Ti3MoC4 (space group P63/mmc, #194) by r2SCAN meta-GGA → cell volume V 161.8 Å³, number of atoms in the cell 16, volume per atom 10.11 Å³
Zr2MnNiPt2Sb3 (space group Imm2) by r2SCAN meta-GGA → cell volume V 369.0 Å³, number of atoms in the cell 18
LiBaTmTe3 (space group Cmcm, #63) by r2SCAN+rVV10 → cell volume V (24 atoms) 751.2 Å³
In5As2Sb3 (space group R3m, #160) by r2SCAN meta-GGA → cell volume V (hexagonal axes) 975.1 Å³, number of formula units Z 3
gray antimony (Sb) by PET-OMat-S (machine-learned potential) → cell volume V (hexagonal axes, 6 atoms) 192.2 Å³
cuprite Cu2O by vdW-DF3-opt1 → cell volume V 76.00 Å³, number of formula units Z 2, volume per atom 12.67 Å³
WVGeSi3 (space group Cm) by optB88-vdW → cell volume V (Z = 2) 168.4 Å³
RuRhGa2 (space group P4/mmm, #123) by r2SCAN meta-GGA → cell volume V 53.80 Å³, number of atoms in the cell 4, volume per atom 13.45 Å³